DFT results

Sr₄Bi₆O₁₉ [I23, #197] / r2SCAN+rVV10 / total magnetic moment per atom 0.00 μB per atom
Mg₂PdAl [P6₃/mmc, #194] / HSE06 hybrid DFT / V/N 18.0 Å³ per atom
La7GeBi2N2 [I4/mmm] / r2SCAN+rVV10 / average QTAIM charge of La 1.29 e / average QTAIM charge of Ge -1.94 e / average QTAIM charge of Bi -1.74 e / average QTAIM charge of N -1.81 e
GeAsSe [C2/m, #12] / HSE06 with spin–orbit coupling / 600 K intrinsic carrier concentration 3.2e+15 cm^-3 / 900 K intrinsic carrier concentration 2e+17 cm^-3
Mg₂Pt₄ZnSi₃ [P4̄m2, #115] / r2SCAN meta-GGA / magnitude of e²qQ/h at the Zn site 6.08 MHz / highest nuclear quadrupole resonance frequency of zinc 1.82 MHz
Na₂CuMgF₆ [P2₁/c, #14] / HSE06 hybrid DFT / calculated direct band gap 4.39 eV
Ga₂Al₂PSb₂As [C2, #5] / r2SCAN meta-GGA (remark: doubtful) / effective mass of electrons 0.14 m_0
α-bismuth trioxide [P2₁/c, #14] / r2SCAN meta-GGA / vibrational free energy at 50 K 46 meV/atom / vibrational free energy at 100 K 42 meV/atom / vibrational free energy at 200 K 25 meV/atom / vibrational free energy at 298 K -1 meV/atom / vibrational free energy at 600 K -120 meV/atom / vibrational free energy at 1000 K -335 meV/atom
Ba₂AlGe₂ [Ibam, #72] / r2SCAN meta-GGA / Ba 5d partial density of states at the Fermi level per eV per Ba atom 0.29 / Al 3p partial density of states at the Fermi level per eV per Al atom 0.037 / Ge 4s partial density of states at the Fermi level per eV per Ge atom 0.013 / Ge 4p partial density of states at the Fermi level per eV per Ge atom 0.91
triclinic (NH₄)₂Mo₄O₁₃ / r2SCAN+rVV10 / elastic constant C44 19.1 GPa / elastic constant C55 14.2 GPa / elastic constant C66 17.5 GPa / elastic constant C14 -5.1 GPa / elastic constant C15 0.3 GPa / elastic constant C16 -3.7 GPa
C₁₂H₁₆Br₂N₂Na₂O₇S₂ [C2, #5], free carriers (electrons) / HSE06 with spin–orbit coupling (remark: The electrons are so heavy that they may hop rather than move in bands, which the calculation assumes) / Seebeck coefficient (1e+18 cm⁻³ doping, 300 K) -765 μV/K / Seebeck coefficient (1e+19 cm⁻³ doping, 300 K) -566 μV/K / Seebeck coefficient (1e+20 cm⁻³ doping, 300 K) -368 μV/K / Seebeck coefficient (1e+21 cm⁻³ doping, 300 K) -163 μV/K
technetium(III) bromide [Pmmn, #59], neutral Br vacancy (site 1 of 4), Br-rich limit, 32-atom supercell / r2SCAN+rVV10 / E_form 2.81 eV